Calculated properties

Formula & Symmetry & Method & Bulk modulus of elasticity [GPa] \\
\hline
Ag$_3$AsO$_4$ & R3c, no. 161 & r2SCAN & 77.4 \\